Calculated properties

Formula & Symmetry & Theory & Result \\
\hline
TlCu(SO4)2 & P-3 & r2SCAN+U & conventional cell volume 163.4 Å³; number of formula units Z 1; volume per atom 13.62 Å³ \\
BaCa2 & P6/mmm & r2SCAN & conventional cell volume (Z = 1) 153.1 Å³ \\
Ba$_2$Sr$_2$InGa$_3$Al$_4$ & I4mm, tetragonal & r2SCAN & cell volume V 658.4 Å³; number of atoms in the cell 24 \\
In$_5$BN$_6$ & P31m, trigonal & PET-OMat-S (machine-learned potential) & volume of the unit cell (Z = 1) 166.2 Å³ \\